rhombohedral BaTh2(CN2)2N2 [No. 166] by r2SCAN -> unit cell volume (hexagonal axes) 577.5 Å³, number of atoms in the cell 33
trigonal Al6NAs5 [No. 156] by LDA -> unit cell volume (12 atoms) 243.7 Å³, volume per atom 20.31 Å³
rhombohedral MgSb2TiS6 [No. 146] by SevenNet-l3i5 (machine-learned potential) -> unit cell volume (hexagonal axes) 684.3 Å³, number of formula units Z 3
trigonal CdHgZn2S4 [No. 156] by Stillinger-Weber (force field) -> unit cell volume 177.9 Å³, number of atoms in the cell 8
FeSbI [Pmn21] by r2SCAN -> unit cell volume (Z = 2) 133.8 Å³
hexagonal SrAlSi [No. 187] by r²SCAN+rVV10 -> unit cell volume 74.04 Å³, number of atoms in the cell 3
orthorhombic Zr2TiMo9 [No. 71] by PBEsol -> unit cell volume 386.4 Å³, number of atoms in the cell 24
LiAc3Bi5 [P63/mcm] by r²SCAN+rVV10 -> unit cell volume 583.7 Å³, number of atoms in the cell 18, volume per atom 32.43 Å³
monoclinic Y4OTe5 [No. 12] by PBEsol -> unit cell volume 704.7 Å³, number of formula units Z 2
Ga7P4Sb3 [Cm] by PBE -> unit cell volume 682.9 Å³, number of atoms in the cell 28, volume per atom 24.39 Å³
orthorhombic ZrTi2Al3 [No. 65] by r2SCAN -> unit cell volume (12 atoms) 206.8 Å³, volume per atom 17.23 Å³
TiMn4Al8 [I4/mmm] by PBE -> unit cell volume 364.4 Å³, number of atoms in the cell 26
orthorhombic Mg2VO4Br [No. 57] by r2SCAN -> unit cell volume (Z = 4) 496.0 Å³
Sc2MoC2N [P63/mmc] by r2SCAN -> unit cell volume 133.9 Å³, number of atoms in the cell 12, volume per atom 11.16 Å³
In5Ga2Sb3As4 [R3m] by CHGNet 0.3.0 (machine-learned potential) -> unit cell volume (hexagonal axes) 1278 Å³, number of atoms in the cell 42, volume per atom 30.43 Å³
monoclinic NaNiF5 [No. 15] by r²SCAN+U -> unit cell volume (28 atoms) 349.7 Å³, volume per atom 12.49 Å³